Simulation summary

DFT-r2SCAN run on CoNi2Al3 (space group P4/mmm) finished: magnetic moment = 0.56 μB/formula unit